Computed values

When ScCu4Ga (space group F-43m) is calculated with r²SCAN, the Im ε_inter at ħω = 0.5 eV is 0.09, the Im ε_inter at ħω = 0.75 eV is 7.4, the Im ε_inter at ħω = 1 eV is 41, the Im ε_inter at ħω = 1.25 eV is 101, the Im ε_inter at ħω = 1.5 eV is 78 and the Im ε_inter at ħω = 2 eV is 31. We ran r²SCAN on La2Co2Si (space group C2/c) and found that its Im ε_inter at ħω = 0.5 eV is 59, its Im ε_inter at ħω = 0.75 eV is 47, its Im ε_inter at ħω = 1 eV is 46, its Im ε_inter at ħω = 1.25 eV is 37, its Im ε_inter at ħω = 1.5 eV is 35 and its Im ε_inter at ħω = 2 eV is 29. We ran r²SCAN on ScNi2Ge2 (space group P4/nmm) and found that its Im ε_inter at ħω = 3 eV is 12 and its Im ε_inter at ħω = 5 eV is 9.3. We ran r²SCAN on LaZn2Sn2 (space group I4/mmm) and found that its Im ε_inter at ħω = 0.5 eV is 36, its Im ε_inter at ħω = 0.75 eV is 42, its Im ε_inter at ħω = 1 eV is 50, its Im ε_inter at ħω = 1.25 eV is 46, its Im ε_inter at ħω = 1.5 eV is 33 and its Im ε_inter at ħω = 2 eV is 24. When MgAg6Ga4 (space group P-6m2) is calculated with r²SCAN, the Im ε_inter at ħω = 3 eV is 11 and the Im ε_inter at ħω = 5 eV is 3.7. When Ti4O (space group Pmmm) is calculated with r²SCAN, the Im ε_inter at ħω = 0.5 eV is 49, the Im ε_inter at ħω = 0.75 eV is 39, the Im ε_inter at ħω = 1 eV is 27, the Im ε_inter at ħω = 1.25 eV is 28, the Im ε_inter at ħω = 1.5 eV is 31 and the Im ε_inter at ħω = 2 eV is 28. We ran r²SCAN on SrPdZnGa (space group R3m) and found that its Im ε_inter at ħω = 3 eV is 3.5 and its Im ε_inter at ħω = 5 eV is 4.7. When Mg8Cu2Au (space group C2/m) is calculated with r²SCAN, the Im ε_inter at ħω = 3 eV is 5.6 and the Im ε_inter at ħω = 5 eV is 1.7. We ran r²SCAN on HfTa2Rh5 (space group Pbam) and found that its Im ε_inter at ħω = 0.5 eV is 68, its Im ε_inter at ħω = 0.75 eV is 46, its Im ε_inter at ħω = 1 eV is 34, its Im ε_inter at ħω = 1.25 eV is 35, its Im ε_inter at ħω = 1.5 eV is 32 and its Im ε_inter at ħω = 2 eV is 28. We ran r²SCAN on Ca2Au6Si3 (space group P-62m) and found that its Im ε_inter at ħω = 0.5 eV is 47, its Im ε_inter at ħω = 0.75 eV is 41, its Im ε_inter at ħω = 1 eV is 39, its Im ε_inter at ħω = 1.25 eV is 28, its Im ε_inter at ħω = 1.5 eV is 20 and its Im ε_inter at ħω = 2 eV is 19. When MgPtIn2 (space group Cmcm) is calculated with r²SCAN, the Im ε_inter at ħω = 0.5 eV is 65, the Im ε_inter at ħω = 0.75 eV is 33, the Im ε_inter at ħω = 1 eV is 25, the Im ε_inter at ħω = 1.25 eV is 23, the Im ε_inter at ħω = 1.5 eV is 21 and the Im ε_inter at ħω = 2 eV is 17. When Mg3Ag2Ga4Al2 (space group P-3m1) is calculated with r²SCAN, the Im ε_inter at ħω = 3 eV is 18 and the Im ε_inter at ħω = 5 eV is 2.9. When Ta4SiC2P (space group P-6m2) is calculated with r²SCAN, the Im ε_inter at ħω = 3 eV is 16 and the Im ε_inter at ħω = 5 eV is 10. When Zr2IrSi2 (space group P4/mbm) is calculated with r²SCAN, the Im ε_inter at ħω = 0.5 eV is 3.3, the Im ε_inter at ħω = 0.75 eV is 13, the Im ε_inter at ħω = 1 eV is 15, the Im ε_inter at ħω = 1.25 eV is 18, the Im ε_inter at ħω = 1.5 eV is 19 and the Im ε_inter at ħω = 2 eV is 22. We ran r²SCAN on Zr4TiFe5 (space group P4/mmm) and found that its Im ε_inter at ħω = 0.5 eV is 42, its Im ε_inter at ħω = 0.75 eV is 18, its Im ε_inter at ħω = 1 eV is 18, its Im ε_inter at ħω = 1.25 eV is 19, its Im ε_inter at ħω = 1.5 eV is 20 and its Im ε_inter at ħω = 2 eV is 18. When MgCu4Ge2 (space group R-3m) is calculated with r²SCAN, the Im ε_inter at ħω = 0.5 eV is 53, the Im ε_inter at ħω = 0.75 eV is 44, the Im ε_inter at ħω = 1 eV is 25, the Im ε_inter at ħω = 1.25 eV is 28, the Im ε_inter at ħω = 1.5 eV is 24 and the Im ε_inter at ħω = 2 eV is 15. When Mg4In3Bi4 (space group Immm) is calculated with r2SCAN+rVV10, the Im ε_inter at ħω = 0.5 eV is 39, the Im ε_inter at ħω = 0.75 eV is 38, the Im ε_inter at ħω = 1 eV is 34, the Im ε_inter at ħω = 1.25 eV is 42, the Im ε_inter at ħω = 1.5 eV is 34 and the Im ε_inter at ħω = 2 eV is 30. When YPd2Al2 (space group I4/mmm) is calculated with r²SCAN, the Im ε_inter at ħω = 3 eV is 6.5 and the Im ε_inter at ħω = 5 eV is 6.8. When Mg2AgZn2 (space group C2/c) is calculated with r²SCAN, the Im ε_inter at ħω = 0.5 eV is 87, the Im ε_inter at ħω = 0.75 eV is 57, the Im ε_inter at ħω = 1 eV is 50, the Im ε_inter at ħω = 1.25 eV is 41, the Im ε_inter at ħω = 1.5 eV is 35 and the Im ε_inter at ħω = 2 eV is 24. We ran r²SCAN on PdPt3Si4 (space group Pm) and found that its Im ε_inter at ħω = 0.5 eV is 34, its Im ε_inter at ħω = 0.75 eV is 17, its Im ε_inter at ħω = 1 eV is 14, its Im ε_inter at ħω = 1.25 eV is 12, its Im ε_inter at ħω = 1.5 eV is 11 and its Im ε_inter at ħω = 2 eV is 13. When Pd3Pt3In2 (space group Pmmm) is calculated with r²SCAN, the Im ε_inter at ħω = 0.5 eV is 42, the Im ε_inter at ħω = 0.75 eV is 32, the Im ε_inter at ħω = 1 eV is 29, the Im ε_inter at ħω = 1.25 eV is 29, the Im ε_inter at ħω = 1.5 eV is 34 and the Im ε_inter at ħω = 2 eV is 26. We ran r²SCAN on KCu2Se2 (space group I4/mmm) and found that its Im ε_inter at ħω = 0.5 eV is 14, its Im ε_inter at ħω = 0.75 eV is 5.5, its Im ε_inter at ħω = 1 eV is 2.0, its Im ε_inter at ħω = 1.25 eV is 0.67, its Im ε_inter at ħω = 1.5 eV is 0.31 and its Im ε_inter at ħω = 2 eV is 1.1. When YUPt6 (space group P4/mmm) is calculated with r²SCAN, the Im ε_inter at ħω = 3 eV is 26 and the Im ε_inter at ħω = 5 eV is 13. We ran r²SCAN on Sc6Ru5Ag (space group Immm) and found that its Im ε_inter at ħω = 0.5 eV is 54, its Im ε_inter at ħω = 0.75 eV is 28, its Im ε_inter at ħω = 1 eV is 24, its Im ε_inter at ħω = 1.25 eV is 18, its Im ε_inter at ħω = 1.5 eV is 14 and its Im ε_inter at ħω = 2 eV is 14. We ran r²SCAN on CaCuAl6 (space group P4/mmm) and found that its Im ε_inter at ħω = 3 eV is 25 and its Im ε_inter at ħω = 5 eV is 4.0. We ran r²SCAN on La3Cu4Ge2 (space group C2/m) and found that its Im ε_inter at ħω = 0.5 eV is 38, its Im ε_inter at ħω = 0.75 eV is 31, its Im ε_inter at ħω = 1 eV is 34, its Im ε_inter at ħω = 1.25 eV is 31, its Im ε_inter at ħω = 1.5 eV is 26 and its Im ε_inter at ħω = 2 eV is 13. When La4RuZn2 (space group C2/m) is calculated with r²SCAN, the Im ε_inter at ħω = 3 eV is 12 and the Im ε_inter at ħω = 5 eV is 5.9. When CaLaPtCu (space group F-43m) is calculated with r²SCAN, the Im ε_inter at ħω = 3 eV is 9.4 and the Im ε_inter at ħω = 5 eV is 12. We ran r²SCAN on Y2Rh3ZnGa4 (space group P-4m2) and found that its Im ε_inter at ħω = 3 eV is 9.4 and its Im ε_inter at ħω = 5 eV is 6.9. When Ca3AgZn2 (space group P4/mmm) is calculated with r²SCAN, the Im ε_inter at ħω = 0.5 eV is 38, the Im ε_inter at ħω = 0.75 eV is 22, the Im ε_inter at ħω = 1 eV is 9.3, the Im ε_inter at ħω = 1.25 eV is 6.1, the Im ε_inter at ħω = 1.5 eV is 4.1 and the Im ε_inter at ħω = 2 eV is 4.5. We ran r²SCAN on Li2AuGe (space group F-43m) and found that its Im ε_inter at ħω = 3 eV is 6.1 and its Im ε_inter at ħω = 5 eV is 12. When Zr5N6 (space group C2/m) is calculated with r²SCAN, the Im ε_inter at ħω = 0.5 eV is 23, the Im ε_inter at ħω = 0.75 eV is 8.7, the Im ε_inter at ħω = 1 eV is 3.4, the Im ε_inter at ħω = 1.25 eV is 5.0, the Im ε_inter at ħω = 1.5 eV is 3.5 and the Im ε_inter at ħω = 2 eV is 1.6.